Calculated properties

Calculations on GaS (P6$_3$mc, hexagonal) with SevenNet-0+D3(BJ) (machine-learned potential) yield a unit-cell volume (16 atoms) of 344.4 Å³.
Calculations on SiC2N2O6F6 (P-3m1) with r2SCAN+rVV10 yield a unit-cell volume (17 atoms) of 297.3 Å³.
Calculations on AgAl$_2$CuSe$_2$Te$_2$ (P1, triclinic) with r2SCAN+SOC yield a unit-cell volume of 207.3 Å³, a number of atoms in the cell of 8 and a volume per atom of 25.91 Å³.
With r2SCAN+rVV10, we obtain for Na$_4$PaSc$_3$Te$_8$ (R$\bar{3}$m, rhombohedral) a unit-cell volume (hexagonal axes, 48 atoms) of 1409 Å³.
With r2SCAN meta-GGA, we obtain for Al$_2$Si$_2$Yb (P$\bar{3}$m1, trigonal) a unit-cell volume of 100.5 Å³ and a number of atoms in the cell of 5.
Calculations on AlCsH$_6$KNa (F$\bar{4}$3m, cubic) with GGA-PBEsol yield a unit-cell volume of 565.7 Å³, a number of atoms in the cell of 40 and a volume per atom of 14.14 Å³.
Calculations on Bi2ScGaO6 (R3) with HSE06 hybrid DFT yield a unit-cell volume (hexagonal axes) of 391.2 Å³ and a number of formula units Z of 3.
Calculations on BaCsK$_4$ (P$\bar{3}$m1, trigonal) with revTPSS yield a unit-cell volume of 469.0 Å³ and a number of formula units Z of 1.
With PET-OMat-S (machine-learned potential), we obtain for Al$_2$CeLaSn$_2$ (P$\bar{6}$m2, hexagonal) a unit-cell volume of 314.3 Å³ and a number of atoms in the cell of 12.
Calculations on BaSSe$_2$ (P$\bar{4}$2$_1$m, tetragonal) with GGA-PBEsol yield a unit-cell volume of 211.0 Å³ and a number of formula units Z of 2.
With rev-vdW-DF2, we obtain for S$_4$TaW (P$\bar{6}$m2, hexagonal) a unit-cell volume (6 atoms) of 111.9 Å³ and a volume per atom of 18.65 Å³.
Calculations on Sn$_5$Y$_6$ (Ibam, orthorhombic) with r2SCAN meta-GGA yield a unit-cell volume of 1238 Å³, a number of formula units Z of 4 and a volume per atom of 28.13 Å³.
Calculations on PdTl$_2$ (P$\bar{3}$m1, trigonal) with r2SCAN meta-GGA yield a unit-cell volume (3 atoms) of 76.14 Å³ and a volume per atom of 25.38 Å³.
With r2SCAN+rVV10, we obtain for BeGaSiP3 (P1) a unit-cell volume (72 atoms) of 1274 Å³ and a volume per atom of 17.69 Å³.
With MACE-MPA-0 (machine-learned potential), we obtain for HfO$_9$Pb$_3$Zr$_2$ (Cmmm, orthorhombic) a unit-cell volume of 443.0 Å³ and a number of formula units Z of 2.
Calculations on C15 TaV$_2$ (Fd$\bar{3}$m, cubic) with HSE06 hybrid DFT yield a unit-cell volume of 354.2 Å³ and a number of formula units Z of 8.
Calculations on Al$_4$In$_2$SeTe$_5$ (Cm, monoclinic) with rev-vdW-DF2 yield a unit-cell volume of 764.0 Å³ and a number of atoms in the cell of 24.
Calculations on CaNi$_5$Se$_6$ (C2/m, monoclinic) with r2SCAN meta-GGA yield a unit-cell volume of 413.0 Å³, a number of formula units Z of 2 and a volume per atom of 17.21 Å³.
With HSE06+D3(BJ), we obtain for PtS$_6$Sn$_2$ (P$\bar{3}$m1, trigonal) a unit-cell volume of 181.6 Å³ and a number of atoms in the cell of 9.
With r2SCAN+rVV10, we obtain for CsNaSn2O3 (R32) a unit-cell volume (hexagonal axes) of 471.0 Å³ and a number of atoms in the cell of 21.
Calculations on CaCoSi$_2$ (P2$_1$/m, monoclinic) with r2SCAN meta-GGA yield a unit-cell volume of 131.2 Å³ and a number of formula units Z of 2.
With r2SCAN+U, we obtain for Cu$_2$O$_7$Ti$_3$ (P$\bar{1}$, triclinic) a unit-cell volume (Z = 2) of 295.9 Å³.
With rVV10, we obtain for Te4AsP3Se2 (Cm) a unit-cell volume of 537.6 Å³ and a number of atoms in the cell of 20.
With HSE06+D3, we obtain for CuH4WNTe4 (I-4) a unit-cell volume of 455.3 Å³ and a number of atoms in the cell of 22.
With r2SCAN+D3(BJ), we obtain for S$_4$Se$_2$Sn$_3$ (P$\bar{1}$, triclinic) a unit-cell volume of 217.3 Å³ and a number of formula units Z of 1.
With r2SCAN meta-GGA, we obtain for CuHfMoTi (P4mm, tetragonal) a unit-cell volume (Z = 1) of 65.24 Å³.
Calculations on Te$_8$Ti$_3$Zr (R$\bar{3}$m, rhombohedral) with rVV10 yield a unit-cell volume (hexagonal axes, 36 atoms) of 1069 Å³.
With r2SCAN meta-GGA, we obtain for Ge3Si (C2/m) a unit-cell volume of 354.6 Å³ and a number of atoms in the cell of 16.
With r2SCAN meta-GGA, we obtain for ScSe$_2$Te$_2$Y (C2/c, monoclinic) a unit-cell volume (24 atoms) of 672.7 Å³ and a volume per atom of 28.03 Å³.
Calculations on Au2ZrP2 (P-3m1) with HSE12s+SOC yield a unit-cell volume (Z = 1) of 90.59 Å³.
With DFT-LDA, we obtain for BiSbSe$_2$Te (R3m, rhombohedral) a unit-cell volume (hexagonal axes) of 422.5 Å³, a number of atoms in the cell of 15 and a volume per atom of 28.17 Å³.
With HSE06 hybrid DFT, we obtain for AlCdGa$_3$O$_8$Zn (P$\bar{1}$, triclinic) a unit-cell volume of 148.5 Å³ and a number of atoms in the cell of 14.